{"compound": "film of chalcopyrite AgGaTe₂(110) on rhombohedral Ba₂BiSbO₆(101̄4), lattice match 2", "method": "r2SCAN+rVV10", "work of separation [J/m²]": 0.583, "shortest distance across [Å]": 1.81, "interface dipole [eV]": -0.000139}
{"compound": "Fm-3m NiO(100) on R3m GeTe(11-20)", "method": "r2SCAN+rVV10", "work of separation [J/m²]": 0.68, "shortest distance across [Å]": 2.83, "interface dipole [eV]": 0.13}